formula  symmetry  case  method  remark  result
polar orthorhombic HfO2  No. 29  Al in an interstitial position (Al_i)  r²SCAN with HSE06 band edges  further charges may be stable  transition level above valence band (+3/+1) 4.57 eV; transition level below conduction band (+3/+1) 1.51 eV; transition level above valence band (+1/-1) 4.95 eV; transition level below conduction band (+1/-1) 1.13 eV
BaHfZnAs3  No. 11  -  r²SCAN+rVV10  -  mean Bader charge (Ba) 1.36 e; mean Bader charge (Hf) 1.82 e; mean Bader charge (Zn) 0.41 e; mean Bader charge (As) -1.19 e
In2AlAs3  No. 36  -  HSE06 with spin-orbit coupling  -  calculated band gap 1.1 eV
β-tridymite SiO2  No. 194  conduction-band electrons  HSE06 + SOC  -  Seebeck coefficient at 300 K (doping 1e+18 per cm³) -430 μV/K; Seebeck coefficient at 300 K (doping 1e+19 per cm³) -239 μV/K; Seebeck coefficient at 300 K (doping 1e+20 per cm³) -84 μV/K